Computed values

r2SCAN meta-GGA gives a La/BP(110) stack an interface energy of -2.22 J m⁻².
r2SCAN meta-GGA predicts that a NiAs2/4H-SiC(000-1) stack has an interface energy of 1.84 J m⁻².
r2SCAN meta-GGA predicts that a C49-TiSi2/Ge(111) stack has an interface energy of 0.853 J m⁻².
r2SCAN meta-GGA gives a Zr3Si2/Si(100) stack an interface energy of 0.954 J m⁻².